{"compound": "Ta2NiSe6", "space_group": "C2/m", "system": "at 2 GPa", "method": "r2SCAN+rVV10", "longest center-to-vertex distance in the Ni coordination polyhedron [Å]": 2.322, "relative volume change [%]": -4.758}